With DFT-r2SCAN, we obtain for ruthenium-99 Mössbauer spectra of Ru₃Ta (Pm3̄m) a Ru Mössbauer isomer shift with respect to ruthenium metal of 0.04 mm/s, a quadrupole coupling eQV_zz at the Ru site of -0.01 mm/s, a zz component of the Ru electric-field-gradient tensor in its principal axis system of -0.165 ×10²¹ V/m² and an EFG asymmetry parameter η at the Ru site of 0.00.
With DFT-r2SCAN, we obtain for ruthenium-99 Mössbauer spectra of Ru₂Sr₆LiO₁₂ (C2/m) a Ru Mössbauer isomer shift with respect to ruthenium metal of 0.17 mm/s, a quadrupole coupling eQV_zz at the Ru site of -0.07 mm/s, a zz component of the Ru electric-field-gradient tensor in its principal axis system of -0.95 ×10²¹ V/m² and an EFG asymmetry parameter η at the Ru site of 0.09.
Calculations on ruthenium-99 Mössbauer spectra of GaRu₂Sc (P4/mmm) with DFT-r2SCAN yield a Ru Mössbauer isomer shift with respect to ruthenium metal of -0.40 mm/s, a quadrupole coupling eQV_zz at the Ru site of 0.05 mm/s, a zz component of the Ru electric-field-gradient tensor in its principal axis system of 0.62 ×10²¹ V/m² and an EFG asymmetry parameter η at the Ru site of 0.00.
Calculations on ruthenium-99 Mössbauer spectra of RuNiCaP₂ (I4̄m2) with DFT-r2SCAN yield a Ru Mössbauer isomer shift with respect to ruthenium metal of -0.40 mm/s, a quadrupole coupling eQV_zz at the Ru site of -0.18 mm/s, a zz component of the Ru electric-field-gradient tensor in its principal axis system of -2.28 ×10²¹ V/m² and an EFG asymmetry parameter η at the Ru site of 0.00.
Calculations on the 99Ru Mössbauer spectrum of Sc4RuZnGa2 (R-3m) with DFT-r2SCAN yield a Ru Mössbauer isomer shift with respect to ruthenium metal of 0.01 mm/s, a quadrupole coupling eQV_zz at the Ru site of 0.13 mm/s, a zz component of the Ru electric-field-gradient tensor in its principal axis system of 1.71 ×10²¹ V/m² and an EFG asymmetry parameter η at the Ru site of 0.00.
Calculations on ruthenium-99 Mössbauer spectra of AlPdRuSc (P4mm) with DFT-r2SCAN yield a Ru Mössbauer isomer shift with respect to ruthenium metal of -0.31 mm/s, a quadrupole coupling eQV_zz at the Ru site of 0.21 mm/s, a zz component of the Ru electric-field-gradient tensor in its principal axis system of 2.68 ×10²¹ V/m² and an EFG asymmetry parameter η at the Ru site of 0.00.
Calculations on the 99Ru Mössbauer spectrum of VCoRuIr (Pmmm) with DFT-r2SCAN yield a Ru Mössbauer isomer shift with respect to ruthenium metal of 0.03 mm/s, a quadrupole coupling eQV_zz at the Ru site of 0.32 mm/s, a zz component of the Ru electric-field-gradient tensor in its principal axis system of 4.13 ×10²¹ V/m² and an EFG asymmetry parameter η at the Ru site of 0.50.
With DFT-r2SCAN, we obtain for the 99Ru Mössbauer spectrum of La8RuPd2 (C2/m) a Ru Mössbauer isomer shift with respect to ruthenium metal of 0.38 mm/s.
Calculations on ruthenium-99 Mössbauer spectra of InHfRu₂ (P4/mmm) with DFT-r2SCAN yield a Ru Mössbauer isomer shift with respect to ruthenium metal of -0.44 mm/s, a quadrupole coupling eQV_zz at the Ru site of -0.23 mm/s, a zz component of the Ru electric-field-gradient tensor in its principal axis system of -2.99 ×10²¹ V/m² and an EFG asymmetry parameter η at the Ru site of 0.00.
Calculations on ruthenium-99 Mössbauer spectra of RuMgSi₂ (Cmcm) with DFT-r2SCAN yield a Ru Mössbauer isomer shift with respect to ruthenium metal of -0.28 mm/s, a quadrupole coupling eQV_zz at the Ru site of 0.75 mm/s, a zz component of the Ru electric-field-gradient tensor in its principal axis system of 9.63 ×10²¹ V/m² and an EFG asymmetry parameter η at the Ru site of 0.09.
With DFT-r2SCAN, we obtain for ruthenium-99 Mössbauer spectra of ZnRu₂Si (Cmcm) a Ru Mössbauer isomer shift with respect to ruthenium metal of -0.47 mm/s, a quadrupole coupling eQV_zz at the Ru site of -0.17 mm/s, a zz component of the Ru electric-field-gradient tensor in its principal axis system of -2.17 ×10²¹ V/m² and an EFG asymmetry parameter η at the Ru site of 0.44.
Calculations on ruthenium-99 Mössbauer spectra of RuLuRa₂O₆ (Fm3̄m) with DFT-r2SCAN yield a Ru Mössbauer isomer shift with respect to ruthenium metal of 0.01 mm/s, a quadrupole coupling eQV_zz at the Ru site of 0.00 mm/s, a zz component of the Ru electric-field-gradient tensor in its principal axis system of 0.03 ×10²¹ V/m² and an EFG asymmetry parameter η at the Ru site of 0.00.
With DFT-r2SCAN, we obtain for the 99Ru Mössbauer spectrum of FeCoRuAl (F-43m) a Ru Mössbauer isomer shift with respect to ruthenium metal of -0.26 mm/s and a quadrupole coupling eQV_zz at the Ru site of 0.00 mm/s.
Calculations on ruthenium-99 Mössbauer spectra of RuBaOF₄ (Pbcm) with DFT-r2SCAN yield a Ru Mössbauer isomer shift with respect to ruthenium metal of -0.34 mm/s, a quadrupole coupling eQV_zz at the Ru site of -0.84 mm/s, a zz component of the Ru electric-field-gradient tensor in its principal axis system of -10.8 ×10²¹ V/m² and an EFG asymmetry parameter η at the Ru site of 0.35.
With DFT-r2SCAN, we obtain for ruthenium-99 Mössbauer spectra of Zn₄RuHf (F4̄3m) a Ru Mössbauer isomer shift with respect to ruthenium metal of -0.62 mm/s and a quadrupole coupling eQV_zz at the Ru site of 0.00 mm/s.
With DFT-r2SCAN, we obtain for ruthenium-99 Mössbauer spectra of RuMg₂Er₂ (I4/mmm) a Ru Mössbauer isomer shift with respect to ruthenium metal of -0.05 mm/s, a quadrupole coupling eQV_zz at the Ru site of 0.45 mm/s, a zz component of the Ru electric-field-gradient tensor in its principal axis system of 5.83 ×10²¹ V/m² and an EFG asymmetry parameter η at the Ru site of 0.00.
Calculations on the 99Ru Mössbauer spectrum of RuCuSn4 (I4/mcm) with DFT-r2SCAN yield a Ru Mössbauer isomer shift with respect to ruthenium metal of -0.62 mm/s, a quadrupole coupling eQV_zz at the Ru site of 0.10 mm/s, a zz component of the Ru electric-field-gradient tensor in its principal axis system of 1.33 ×10²¹ V/m² and an EFG asymmetry parameter η at the Ru site of 0.00.